Calculated properties

DFT (r2SCAN) predicts that orthorhombic RuCo6Cr5 (space group #65) has an energy above hull of 181 meV/atom, a cohesive energy of 4.16 eV/atom, a states at Fermi level of 0.56 per eV per atom, an unenhanced Sommerfeld coefficient of 16.0 mJ/(mol K²) and a density of 8.44 g/cm³.
DFT (r2SCAN) gives triclinic Y2CP (space group #1) an energy above hull of 74 meV/atom, a cohesive energy of 5.90 eV/atom, a states at Fermi level of 0.19 per eV per atom, an unenhanced Sommerfeld coefficient of 1.76 mJ/(mol K²) and a density of 4.83 g/cm³.
DFT (r2SCAN) gives tetragonal Sn3ZnPd4Y2 (space group #115) an energy above hull of 86 meV/atom, a cohesive energy of 4.32 eV/atom, a states at Fermi level of 0.51 per eV per atom, an unenhanced Sommerfeld coefficient of 12.1 mJ/(mol K²), a density of 8.23 g/cm³ and a formation energy with spin-orbit coupling of -0.724 eV/atom.
DFT (r2SCAN) predicts that tetragonal Pt14FeNb (space group #123) has an energy above hull of 40 meV/atom, a cohesive energy of 5.95 eV/atom, a states at Fermi level of 0.93 per eV per atom, an unenhanced Sommerfeld coefficient of 35.2 mJ/(mol K²), a density of 19.62 g/cm³ and a formation energy with spin-orbit coupling of -0.266 eV/atom.
DFT (r2SCAN) predicts that tetragonal Ni3YSi (space group #99) has an energy above hull of 62 meV/atom, a cohesive energy of 5.12 eV/atom, a states at Fermi level of 0.68 per eV per atom, an unenhanced Sommerfeld coefficient of 8.05 mJ/(mol K²) and a density of 6.74 g/cm³.
DFT (r2SCAN) gives tetragonal Ag2GeP2 (space group #122) an energy above hull of 36 meV/atom, a cohesive energy of 3.29 eV/atom, a states at Fermi level of 0.005 per eV per atom, an unenhanced Sommerfeld coefficient of 0.065 mJ/(mol K²) and a density of 6.05 g/cm³.
DFT (r2SCAN) predicts that tetragonal Pt2EuAs2 (space group #129) has an energy above hull of 70 meV/atom, a cohesive energy of 4.74 eV/atom, a states at Fermi level of 0.73 per eV per atom, an unenhanced Sommerfeld coefficient of 8.60 mJ/(mol K²), a density of 11.75 g/cm³ and a formation energy with spin-orbit coupling of -0.864 eV/atom.
DFT (r2SCAN) gives monoclinic TiCu2Te3 (space group #12) an energy above hull of 0.0 meV/atom, a cohesive energy of 3.70 eV/atom, a states at Fermi level of 0.03 per eV per atom, an unenhanced Sommerfeld coefficient of 0.48 mJ/(mol K²), a density of 6.51 g/cm³ and a formation energy with spin-orbit coupling of -0.483 eV/atom.
DFT (r2SCAN) predicts that CrRh3Ga2 (space group P-3m1) has an energy above hull of 0.0 meV/atom, a cohesive energy of 4.84 eV/atom, a states at Fermi level of 0.59 per eV per atom, an unenhanced Sommerfeld coefficient of 8.28 mJ/(mol K²) and a density of 10.16 g/cm³.
r2SCAN+rVV10 gives orthorhombic Sc2YTe4 (space group #63) an energy above hull of 57 meV/atom, a cohesive energy of 4.73 eV/atom, a states at Fermi level of 0.54 per eV per atom, an unenhanced Sommerfeld coefficient of 8.89 mJ/(mol K²), a density of 5.66 g/cm³ and a formation energy with spin-orbit coupling of -1.466 eV/atom.
DFT (r2SCAN) gives YAgGa2Al2 (space group P-3m1) an energy above hull of 81 meV/atom, a cohesive energy of 3.64 eV/atom, a states at Fermi level of 0.17 per eV per atom, an unenhanced Sommerfeld coefficient of 2.34 mJ/(mol K²) and a density of 5.83 g/cm³.
DFT (r2SCAN) predicts that cubic SnIrTa6 (space group #200) has an energy above hull of 62 meV/atom, a cohesive energy of 7.52 eV/atom, a states at Fermi level of 0.88 per eV per atom, an unenhanced Sommerfeld coefficient of 16.56 mJ/(mol K²), a density of 16.34 g/cm³ and a formation energy with spin-orbit coupling of -0.274 eV/atom.
r2SCAN+rVV10 predicts that monoclinic NbPdNiTe3 (space group #11) has an energy above hull of 30 meV/atom, a cohesive energy of 4.37 eV/atom, a states at Fermi level of 0.44 per eV per atom, an unenhanced Sommerfeld coefficient of 6.30 mJ/(mol K²), a density of 7.48 g/cm³ and a formation energy with spin-orbit coupling of -0.424 eV/atom.
DFT (r2SCAN) predicts that Mg2RhIn2 (space group Ibam) has an energy above hull of 95 meV/atom, a cohesive energy of 3.01 eV/atom, a states at Fermi level of 0.48 per eV per atom, an unenhanced Sommerfeld coefficient of 5.60 mJ/(mol K²) and a density of 5.88 g/cm³.
DFT (r2SCAN) predicts that rhombohedral AuRh3B (space group #166) has an energy above hull of 71 meV/atom, a cohesive energy of 5.31 eV/atom, a states at Fermi level of 0.81 per eV per atom, an unenhanced Sommerfeld coefficient of 9.50 mJ/(mol K²), a density of 12.7 g/cm³ and a formation energy with spin-orbit coupling of -0.124 eV/atom.
DFT (r2SCAN) gives orthorhombic Ga4Cu4La3 (space group #71) an energy above hull of 50 meV/atom, a cohesive energy of 3.99 eV/atom, a states at Fermi level of 0.75 per eV per atom, an unenhanced Sommerfeld coefficient of 19.5 mJ/(mol K²) and a density of 6.96 g/cm³.
DFT (r2SCAN) gives SrMg2Ga4Al (space group R-3m) an energy above hull of 145 meV/atom, a cohesive energy of 2.72 eV/atom, a states at Fermi level of 0.41 per eV per atom, an unenhanced Sommerfeld coefficient of 7.60 mJ/(mol K²) and a density of 4.28 g/cm³.
DFT (r2SCAN) predicts that monoclinic Sn8Ni7 (space group #10) has an energy above hull of 15 meV/atom, a cohesive energy of 4.09 eV/atom, a states at Fermi level of 0.35 per eV per atom, an unenhanced Sommerfeld coefficient of 12.4 mJ/(mol K²), a density of 8.84 g/cm³ and a formation energy with spin-orbit coupling of -0.178 eV/atom.
DFT (r2SCAN) gives monoclinic Al7Ni4Ca3 (space group #12) an energy above hull of 113 meV/atom, a cohesive energy of 3.98 eV/atom, a states at Fermi level of 0.41 per eV per atom, an unenhanced Sommerfeld coefficient of 13.7 mJ/(mol K²) and a density of 3.77 g/cm³.
DFT (r2SCAN) gives Tm2MgGe2 (space group P4/mbm) an energy above hull of 0.0 meV/atom, a states at Fermi level of 0.24 per eV per atom, an unenhanced Sommerfeld coefficient of 2.85 mJ/(mol K²) and a density of 7.90 g/cm³.
DFT (r2SCAN) predicts that cubic InMgLa2 (space group #225) has an energy above hull of 11 meV/atom, a cohesive energy of 3.41 eV/atom, a states at Fermi level of 0.85 per eV per atom, an unenhanced Sommerfeld coefficient of 8.04 mJ/(mol K²) and a density of 5.56 g/cm³.
DFT (r2SCAN) gives orthorhombic CuRhMn2 (space group #25) an energy above hull of 119 meV/atom, a cohesive energy of 4.16 eV/atom, a states at Fermi level of 0.40 per eV per atom, an unenhanced Sommerfeld coefficient of 3.72 mJ/(mol K²) and a density of 8.51 g/cm³.
DFT (r2SCAN) predicts that orthorhombic CuNi (space group #59) has an energy above hull of 49 meV/atom, a cohesive energy of 4.22 eV/atom, a states at Fermi level of 1.09 per eV per atom, an unenhanced Sommerfeld coefficient of 5.12 mJ/(mol K²) and a density of 9.29 g/cm³.
DFT (r2SCAN) gives VMnIr2 (space group Pmm2) an energy above hull of 70 meV/atom, a cohesive energy of 6.01 eV/atom, a states at Fermi level of 0.66 per eV per atom, an unenhanced Sommerfeld coefficient of 6.20 mJ/(mol K²), a density of 14.99 g/cm³ and a formation energy with spin-orbit coupling of -0.471 eV/atom.
DFT (r2SCAN) gives monoclinic Ag6F5 (space group #12) an energy above hull of 19 meV/atom, a cohesive energy of 3.03 eV/atom, a states at Fermi level of 0.14 per eV per atom, an unenhanced Sommerfeld coefficient of 3.6 mJ/(mol K²) and a density of 7.79 g/cm³.
DFT (r2SCAN) predicts that tetragonal Ir4Sr2GeAs3 (space group #115) has an energy above hull of 69 meV/atom, a cohesive energy of 5.11 eV/atom, a states at Fermi level of 0.32 per eV per atom, an unenhanced Sommerfeld coefficient of 7.6 mJ/(mol K²), a density of 11.05 g/cm³ and a formation energy with spin-orbit coupling of -0.641 eV/atom.
DFT (r2SCAN) gives orthorhombic Tl11Cd2Rb5 (space group #38) an energy above hull of 0.0 meV/atom, a cohesive energy of 1.76 eV/atom, a states at Fermi level of 0.25 per eV per atom, an unenhanced Sommerfeld coefficient of 10.4 mJ/(mol K²), a density of 7.28 g/cm³ and a formation energy with spin-orbit coupling of -0.186 eV/atom.
DFT (r2SCAN) predicts that triclinic AlAu4Ag5 (space group #2) has an energy above hull of 33 meV/atom, a cohesive energy of 3.27 eV/atom, a states at Fermi level of 0.26 per eV per atom, an unenhanced Sommerfeld coefficient of 6.1 mJ/(mol K²), a density of 13.14 g/cm³ and a formation energy with spin-orbit coupling of -0.110 eV/atom.
DFT (r2SCAN) gives tetragonal AlGaNi6 (space group #123) an energy above hull of 0.0 meV/atom, a cohesive energy of 4.65 eV/atom, a states at Fermi level of 0.51 per eV per atom, an unenhanced Sommerfeld coefficient of 9.68 mJ/(mol K²) and a density of 8.45 g/cm³.
DFT (r2SCAN) predicts that orthorhombic In4Ni2LaCa (space group #38) has an energy above hull of 19 meV/atom, a cohesive energy of 3.60 eV/atom, a states at Fermi level of 0.52 per eV per atom, an unenhanced Sommerfeld coefficient of 9.84 mJ/(mol K²) and a density of 7.14 g/cm³.
DFT (r2SCAN) predicts that rhombohedral ZnPt3Sc4 (space group #166) has an energy above hull of 8 meV/atom, a cohesive energy of 5.43 eV/atom, a states at Fermi level of 0.60 per eV per atom, an unenhanced Sommerfeld coefficient of 11.36 mJ/(mol K²), a density of 9.65 g/cm³ and a formation energy with spin-orbit coupling of -1.087 eV/atom.
r2SCAN+U predicts that trigonal Am2PuO6 (space group #164) has an energy above hull of 7 meV/atom, a states at Fermi level of 0.58 per eV per atom, an unenhanced Sommerfeld coefficient of 12.33 mJ/(mol K²), a density of 11.67 g/cm³ and a states at Fermi level with spin-orbit coupling of 0.69 per eV per atom.